Simulation summary

| Formula | Symmetry | Theory | Remark | Total magnetic moment [μB/formula unit] |
|---|---|---|---|---|
| Zr$_{9}$VO$_{20}$ | P1, no. 1 | r²SCAN+U | - | 1.00 |
| Mn$_{7}$CdO$_{12}$ | Im$\bar{3}$, no. 204 | r2SCAN | - | 27.0 |
| Tb$_{3}$Ga$_{5}$O$_{12}$ | Ia$\bar{3}$d, no. 230 | PBEsol+U | another spin order may be lower | 18.00 |
| YbNi$_{2}$P$_{2}$ | I4/mmm, no. 139 | r2SCAN | - | 0.00 |
| FeNiF$_{6}$ | R$\bar{3}$, no. 148 | PBEsol | other calculations of this phase find no net moment | 6.00 |
| SrYGa$_{3}$O$_{7}$ | Cmm2, no. 35 | r²SCAN+rVV10 | - | 0.00 |
| Cu$_{4}$Mg$_{3}$Fe$_{2}$Al$_{8}$Te$_{20}$ | I$\bar{4}$2m, no. 121 | r2SCAN | - | 0.00 |
| K$_{2}$In$_{2}$SnO$_{6}$ | C2/m, no. 12 | HSE06 | - | 0.00 |
| Cs$_{2}$S$_{8}$O$_{25}$ | P$\bar{1}$, no. 2 | r²SCAN+rVV10 | - | 0.00 |
| Rb5Sb4 | C2/m | r²SCAN+rVV10 | - | 0.00 |
| Ti$_{5}$VMn$_{6}$ | Immm, no. 71 | r2SCAN | - | 4.88 |
| SbSi$_{15}$F$_{64}$ | P$\bar{4}$3m, no. 215 | rev-vdW-DF2 | the magnetic order is undecided | 1.00 |
| Ba$_{3}$PuO$_{6}$ | P2$_{1}$/c, no. 14 | r²SCAN+U | - | 0.00 |
| YSc$_{2}$Ir | Cmcm, no. 63 | r2SCAN | - | 0.94 |
| Nb2Te | P4/nmm | r²SCAN+rVV10 | - | 0.00 |
| W$_{4}$MnSi$_{3}$ | I4/mcm, no. 140 | r2SCAN | - | 0.00 |
| Fe$_{5}$Ag$_{3}$PtNi | Pmm2, no. 25 | HSE06 | another spin order may be lower | 16.92 |
| Mn$_{3}$B | P4$_{2}$/n, no. 86 | r2SCAN | - | 0.00 |
| LaCoCu | P-6m2 | r2SCAN | - | 1.0 |
| TaMo$_{2}$C$_{2}$ | R$\bar{3}$m, no. 166 | r2SCAN | - | 0.00 |
| Mg8Cd3ZnS12 | P1 | r²SCANh | - | 0.00 |
| YVO$_{4}$ (yttrium orthovanadate) | I4$_{1}$/amd, no. 141 | r²SCAN+U | - | 0.00 |
| BaCaRe$_{2}$O$_{6}$ | Pmc2$_{1}$, no. 26 | HSE06 | - | 0.00 |
| Sr$_{2}$CePaAs$_{4}$ | P2/m, no. 10 | r²SCAN+rVV10 | - | 0.97 |
| cubic perovskite BaFeO$_{3}$ | - | PBEsol | - | 3.49 |
| TiTaO4 | I41md | PBEsol | other calculations of this phase find no net moment | 0.80 |
| CeV$_{4}$B$_{4}$ | Immm, no. 71 | r2SCAN | the magnetic order is undecided | 0.00 |
| Hf$_{6}$CN$_{5}$ | C2/m, no. 12 | r2SCAN | - | 0.00 |
| SbTe$_{3}$ | C2, no. 5 | r²SCAN+rVV10 | - | 0.00 |
| CaGa2N2 | P63/mmc | r2SCAN | - | 0.00 |
| CrFe$_{2}$Co | P4/mmm, no. 123 | r2SCAN | - | 2.83 |
| LiHf$_{2}$TiN$_{4}$ | I$\bar{4}$m2, no. 119 | r2SCAN | - | 0.00 |